formula, symmetry, functional, "interfacial work of adhesion to the α-alumina (0001) surface, computed with r2SCAN [J/m^2]"
ZrSb, P213, DFT-r2SCAN, 1.19